Calculated properties

When NaLi₃H₄ (Cmmm) is calculated with r2SCANh, the magnetic moment is 0.00 μB/formula unit.

We ran r²SCAN on Rb₂KAu₇ (Cmmm) and found that its net magnetic moment is 0.00 μB/formula unit.